Simulation summary

[DFT-HSE06] Cr2K3P3S12 (space group P21/c) (remark: it relaxed far from the starting structure): unit cell volume = 2286 Å³, number of formula units Z = 4
[DFT-r2SCAN] ThCe2O6 (space group Immm): unit cell volume = 248.9 Å³, number of formula units Z = 2
[DFT-r2SCAN] brannerite-type V2CuO6 (space group C2/m) (remark: doubtful: the cells may differ in a second way, such as a distortion that only some of them made, so their differences needn't come from the stated change): unit cell volume (Z = 2) = 198.2 Å³, volume per atom = 11.01 Å³
[DFT (LDA)] AgSc5S8 (space group F-43m): unit cell volume (Z = 4) = 1160 Å³
[DFT-r2SCAN] AgCuIn4 (space group I422): unit cell volume = 251.3 Å³, number of formula units Z = 2, volume per atom = 20.94 Å³
[vdW-DF-cx] CaSrN (space group P3m1): unit cell volume (6 atoms) = 154.9 Å³
[vdW-DF-cx] Rh6MgSi4 (space group P-6m2): unit cell volume = 156.4 Å³, number of atoms in the cell = 11
[DFT-r2SCAN] Sm3Ga5O12 (space group Ia-3d): unit cell volume = 1920 Å³, number of formula units Z = 8
[PET-MAD-S 1.6 (machine-learned potential)] La4BiTe3 (space group Cmmm): unit cell volume = 551.1 Å³, number of atoms in the cell = 16
[DFT-r2SCAN] Os4MgSc5 (space group R-3m): unit cell volume (hexagonal axes, 30 atoms) = 516.6 Å³
[DFT-PBEsol] Rh3TaTi4 (space group P4/mmm): unit cell volume = 120.3 Å³, number of atoms in the cell = 8, volume per atom = 15.04 Å³
[r²SCAN+rVV10] ZrNF (space group R-3m): unit cell volume (hexagonal axes, 18 atoms) = 233.6 Å³, volume per atom = 12.98 Å³
[DFT-PBEsol] MnP-type WP (space group Pnma): unit cell volume (Z = 4) = 114.2 Å³
[DFT-PBE] TaTi2C2Si (space group P63mc): unit cell volume (12 atoms) = 147.8 Å³
[PET-OMat-S (machine-learned potential)] MoWC (space group P3m1): unit cell volume = 37.88 Å³, number of formula units Z = 1
[MACE-MPA-0 (machine-learned potential)] CuIrTi6 (space group Pm-3): unit cell volume = 123.5 Å³, number of formula units Z = 1
[PET-OMat-S+D3(BJ) (machine-learned potential)] SnSSe (space group Cm): unit cell volume (24 atoms) = 580.1 Å³, volume per atom = 24.17 Å³
[DFT-r2SCAN] Ga2InAuO6 (space group Cmmm): unit cell volume = 223.8 Å³, number of formula units Z = 2
[r²SCAN+rVV10] MnVSe5 (space group P21/m): unit cell volume (14 atoms) = 300.8 Å³
[MACE-MPA-0 (machine-learned potential)] Al2Ni3Be (space group Cmmm): unit cell volume = 133.0 Å³, number of formula units Z = 2
[GFN1-xTB (tight binding)] Ge9C (space group R3m): unit cell volume (hexagonal axes) = 661.5 Å³, number of formula units Z = 3
[vdW-DF-cx] ReMo2NbS8 (space group P-6m2): unit cell volume = 213.9 Å³, number of atoms in the cell = 12
[rigid-ion Morse (force field)] Sr4SiGeO8 (space group Cmmm): unit cell volume = 358.3 Å³, number of formula units Z = 2
[r²SCANh] CdMg2CaTe3Se (space group Immm): unit cell volume (16 atoms) = 432.7 Å³
[DFT-r2SCAN] ZrAu4Al2 (space group I4/mmm): unit cell volume (Z = 2) = 244.9 Å³, volume per atom = 17.49 Å³
[DFT-r2SCAN] Al3Ga4Zn3Ge3N13 (space group P63): unit cell volume = 581.4 Å³, number of formula units Z = 2, volume per atom = 11.18 Å³
[rSCAN] In3AsSb2 (space group I-4m2): unit cell volume (12 atoms) = 395.6 Å³
[DFT-r2SCAN] NaOH (space group P63/mcm): unit cell volume (18 atoms) = 172.6 Å³, volume per atom = 9.590 Å³
[DFT-PBEsol] SnZr2Sr2BaO9 (space group Cmmm): unit cell volume (30 atoms) = 423.3 Å³
[DFT (LDA)] AuAg2Y2Ca (space group I4mm): unit cell volume (24 atoms) = 529.8 Å³
[DFT-r2SCAN] Cu5BaP3 (space group Cmcm): unit cell volume = 562.7 Å³, number of formula units Z = 4, volume per atom = 15.63 Å³
[DFT-HSE06] Mg2Bi4NaO4F9 (space group I4/mmm): unit cell volume (Z = 2) = 526.0 Å³